DFT results

When rhombohedral W7MoS16 (R3m) is calculated with HSE06+D3, the net magnetic moment is 0.00 μB per formula unit.
We ran DFT-PBEsol on L12 Ni3Fe and found that its total spin moment is 4.76 μB/formula unit.
We ran DFT (r2SCAN) on CaS2O7 (P21/c) and found that its net magnetic moment is 0.00 μB per formula unit.
We ran DFT (r2SCAN) on tetragonal ZrNi5Al4 (P4/mmm) and found that its magnetic moment is 0.37 μB/formula unit.
When MgTi2Se3 (P63/mmc) is calculated with DFT (r2SCAN), the net moment is 0.00 μB/formula unit.
We ran r2SCAN+rVV10 on FePt4Ni7 (P-1) (remark: another spin order may be lower) and found that its net moment is 10.23 μB/formula unit.
We ran DFT (r2SCAN) on LuNiGa (Imm2) and found that its magnetic moment is 0.00 μB/formula unit.
When monoclinic Eu3Sn2Se2Te3 (C2/m) is calculated with DFT (r2SCAN) (remark: another spin order may be lower), the magnetic moment per formula unit is 21.0 μB.